First-principles data

Q: What does r²SCAN give for B12 H12 Sc1 [C2/c]?
A: The CB effective mass m_n* within the layers is 2.0 m₀, the electron effective mass for density of states calculations is 7.6 m₀, the CB effective density of states at 300 K is 5.2e+20 per cm³, the energy separation to the next conduction band of the same spin is 0.12 eV, the effective mass of holes is 13 m₀ and the intralayer hole effective mass is 9.6 m₀.

Task: estimate the r2SCAN+rVV10 result for Bi4 P6 S18 [P21/c].
Answer: CB effective mass m_n* within the layers 0.54 m₀, electron effective mass for density of states calculations 1.0 m₀, CB effective density of states at 300 K 2.5e+19 per cm³, gap to the next-higher conduction band 0.00 eV, effective mass of holes 1.4 m₀ and intralayer hole effective mass 1.4 m₀

Task: estimate the r²SCAN result for Cl2 Na1 O4 Sb3 [Amm2].
Answer: CB effective mass m_n* within the layers 0.46 m₀, electron effective mass for density of states calculations 0.71 m₀, CB effective density of states at 300 K 1.5e+19 per cm³, gap to the next-higher conduction band 0.71 eV, effective mass of holes 1.2 m₀ and intralayer hole effective mass 0.93 m₀

Task: estimate the r2SCAN+rVV10 result for PdGeO4 [C2/m].
Answer: CB effective mass m_n* within the layers 0.71 m₀, electron effective mass for density of states calculations 2.8 m₀, CB effective density of states at 300 K 1.2e+20 per cm³, gap to the next-higher conduction band 0.83 eV, effective mass of holes 2.3 m₀ and intralayer hole effective mass 2.1 m₀

Task: estimate the r2SCAN+rVV10 result for C3H4KN7O [P21].
Answer: CB effective mass m_n* within the layers 6.2 m₀, electron effective mass for density of states calculations 5.2 m₀, CB effective density of states at 300 K 2.9e+20 per cm³, gap to the next-higher conduction band 0.00 eV, effective mass of holes 7.0 m₀ and intralayer hole effective mass 10 m₀

Q: What does r2SCAN+rVV10 give for the barium strontium iodide BaSr2I6 [C2/m]?
A: The CB effective mass m_n* within the layers is 0.65 m₀, the electron effective mass for density of states calculations is 0.86 m₀, the CB effective density of states at 300 K is 2e+19 per cm³, the gap to the next-higher conduction band is 0.42 eV, the effective mass of holes is 0.99 m₀ and the intralayer hole effective mass is 1.6 m₀.

Task: estimate the r2SCAN+rVV10 result for Bi1 Se1 Te1 [C2/m].
Answer: CB effective mass m_n* within the layers 0.54 m₀, electron effective mass for density of states calculations 0.67 m₀, CB effective density of states at 300 K 1.4e+19 per cm³, gap to the next-higher conduction band 0.50 eV, effective mass of holes 0.27 m₀ and intralayer hole effective mass 0.21 m₀

Q: What does r2SCAN+rVV10 give for manganese selenophosphate [C2/m]?
A: The CB effective mass m_n* within the layers is 0.70 m₀, the electron effective mass for density of states calculations is 2.1 m₀, the CB effective density of states at 300 K is 7.5e+19 per cm³, the energy separation to the next conduction band of the same spin is 0.23 eV, the effective mass of holes is 1.3 m₀ and the intralayer hole effective mass is 1.6 m₀.

Q: What does r2SCAN+rVV10 give for C14H10CdN12S2 [P21/c]?
A: The CB effective mass m_n* within the layers is 11 m₀, the electron effective mass for density of states calculations is 12 m₀, the CB effective density of states at 300 K is 1e+21 per cm³, the gap to the next-higher conduction band is 0.00 eV, the effective mass of holes is 4.2 m₀ and the intralayer hole effective mass is 2.8 m₀.

Q: What does r2SCAN+rVV10 give for the tungsten molybdenum telluride WMoTe4 [Cmm2]?
A: The CB effective mass m_n* within the layers is 0.78 m₀, the electron effective mass for density of states calculations is 1.8 m₀, the CB effective density of states at 300 K is 6.3e+19 per cm³, the gap to the next-higher conduction band is 0.04 eV, the effective mass of holes is 1.1 m₀ and the intralayer hole effective mass is 0.90 m₀.

Task: estimate the r2SCAN+rVV10 result for the strontium tin oxide SrSnO2 [Pmmn].
Answer: CB effective mass m_n* within the layers 0.50 m₀, electron effective mass for density of states calculations 4.1 m₀, CB effective density of states at 300 K 2.1e+20 per cm³, gap to the next-higher conduction band 0.00 eV, effective mass of holes 2.0 m₀ and intralayer hole effective mass 1.5 m₀

Q: What does r²SCAN give for Li1 Pb1 S3 Sb1 [P21/m]?
A: The CB effective mass m_n* within the layers is 0.29 m₀, the electron effective mass for density of states calculations is 0.61 m₀, the CB effective density of states at 300 K is 1.2e+19 per cm³, the gap to the next-higher conduction band is 0.16 eV, the effective mass of holes is 0.55 m₀ and the intralayer hole effective mass is 0.60 m₀.